formula & space group & method & remark & total spin moment per formula unit [μB] \\
\hline
B4 Fe2 Ir1 Rh2 Y2 & Fmmm & DFT-r2SCAN & - & 0.00 \\
Cl8 Rb2 Tl1 U1 & P2/m & r2SCAN+U & - & 1.00 \\
Al2 C3 N6 & R$\bar{3}$c & DFT-r2SCAN & - & 0.00 \\
B1 Co2 F1 O3 & R$\bar{3}$c & B3LYP & not the ground state & 6.00 \\
Ru2CoSn & Pm-3m & DFT-PBEsol & another spin order may be lower & 2.82 \\
Ba3 P4 & Fdd2 & r2SCAN+rVV10 & - & 0.00 \\
Ba1 Mg2 P2 & P$\bar{3}$m1 & r2SCAN0 & - & 0.00 \\
Sc5Cr & Cmmm & DFT-PBEsol & not the ground state & 3.11 \\
KMn4Fe2O11(OH) & C2/m & r2SCAN+U & - & 2.0 \\
δ-titanium mononitride & - & DFT-PBEsol & - & 0.00 \\
shandite-type Pd$_{3}$Pb$_{2}$Se$_{2}$ & - & DFT-r2SCAN & - & 0.00 \\
Ge1 N2 Sr1 & I$\bar{4}$m2 & DFT-r2SCAN & - & 0.00 \\
Cr2GeC MAX phase & P63/mmc & HSEsol & in its own antiferromagnetic order & 0.00 \\
Y5Ni2Bi & I4/mcm & DFT-r2SCAN & - & 0.00 \\
Zr3Pd4As4 & P-43m & r2SCAN+rVV10 & - & 0.00 \\
FeNiZnSn & P4mm & DFT-PBE & another spin order may be lower & 2.48 \\
YNi4As2 & P42/mnm & r2SCAN+rVV10 & - & 0.00 \\
titanite-type CaAlTaO$_{5}$ & - & DFT-HSE06 & - & 0.00 \\
Rb1 Se4 & Pbcm & r2SCAN+rVV10 & - & 0.00 \\
Al1 Mn2 W1 & Fm$\bar{3}$m & DFT-PBE & - & 0.98 \\
La2SiH2 & P-3m1 & DFT-r2SCAN & - & 0.00 \\
KSrTiNbO6 & P4mm & DFT-r2SCAN & - & 0.00 \\
Mn2Zn5 & C2/c & r2SCAN+rVV10 & not the ground state & 7.56 \\
protoenstatite (magnesium metasilicate) & - & DFT-r2SCAN & - & 0.00 \\
RbTlF2 & R-3m & DFT-r2SCAN & - & 0.00 \\
Ca4 H12 Rh3 & Im$\bar{3}$m & DFT-r2SCAN & - & 0.00 \\
F6 Fe1 Ge1 Na2 & P1 & r2SCAN+U & - & 0.00 \\
Co1 Fe2 Ni3 & Cmmm & DFT-PBEsol & - & 8.87 \\
In3 Sc1 Se6 & Pm & r2SCAN+rVV10 & - & 0.00 \\
O4 Sn3 Sr1 & P$\bar{6}$2c & DFT-HSE06 & - & 0.00 \\
K1 Mg1 O12 Pb2 V3 Zn1 & Ibca & r2SCAN+U & - & 0.00 \\
YFe2Co2 & I4/mmm & DFT-r2SCAN & - & 7.73 \\